Compound; Case; Method; Remark; Result
amorphous Sc2O3; interstitial C, mean over sites; HSE06; "this method missed its lab check; a learned potential made the glass"; "vertical charge transition level above the VBM, charge -4 to -3 2.73 eV; vertical transition level (-4 → -3), depth below the conduction band minimum 2.76 eV"
amorphous In0.1429Ga0.1429Zn0.1429O0.5714; C_O, site average; HSE06; "this method missed its lab check; a learned potential made the glass"; "vertical charge transition level above the VBM, charge +1 to +2 0.96 eV; vertical transition level (+1 → +2), depth below the conduction band minimum 1.72 eV; vertical charge transition level above the VBM, charge 0 to +1 1.27 eV; vertical transition level (0 → +1), depth below the conduction band minimum 1.41 eV; vertical charge transition level above the VBM, charge -1 to 0 1.03 eV; vertical transition level (-1 → 0), depth below the conduction band minimum 1.65 eV"